PBE+D3(BJ) run on 1T-SnSe2, two-dimensional structure, 1 layer finished: cleavage energy = 0.37 J/m2
PET-OMAD-S+D3(BJ) (machine-learned potential) run on rhombohedral Ga1 In1 Se1 Te1 (R3m, no. 160), two-dimensional structure, 2 layers finished: cleavage energy = 0.54 J/m2
PET-OMat-S+D3(BJ) (machine-learned potential) run on WS2 (P63/mmc), sheet, 2 layers finished: cleavage energy = 0.55 J/m2
vdW-DF-cx run on In2SbBi (P4mm), sheet, 4 layers finished: cleavage energy = 0.80 J/m2
PBE+D3(BJ) run on monoclinic Hf3 S4 Se4 Zr1 (Pm, no. 6), two-dimensional structure, 1 layer finished: cleavage energy = 0.41 J/m2
rev-vdW-DF2 run on orthorhombic GeSe, two-dimensional structure, 4 layers finished: cleavage energy = 0.50 J/m2
PET-OMAD-S+D3(BJ) (machine-learned potential) run on InS (P63/mmc), sheet, 1 layer finished: cleavage energy = 0.46 J/m2
LDA run on orthorhombic C (Fmmm, no. 69), two-dimensional structure, 3 layers finished: cleavage energy = 0.12 J/m2
rev-vdW-DF2 run on 3R-NbS2 (R3m), sheet, 5 layers finished: cleavage energy = 0.41 J/m2
rev-vdW-DF2 run on 1T-VS2 (P-3m1), sheet, 2 layers finished: cleavage energy = 0.47 J/m2
r2SCAN+rVV10 run on α-V2O5, two-dimensional structure, 1 layer finished: cleavage energy = 0.47 J/m2
r2SCAN+D3(BJ) run on 1T-TiSe2 (P-3m1, no. 164), two-dimensional structure, 3 layers finished: cleavage energy = 0.43 J/m2